When BeF2 in Fm-3m is calculated with r²SCAN, the energy relative to the P3121 structure is 908.0 meV/atom.